Crystal  Symmetry  Method  B_RPA [GPa]
β-divanadium nitride  P-31m, #162  the RPA on the bulk modulus (on r2SCAN's orbitals)  258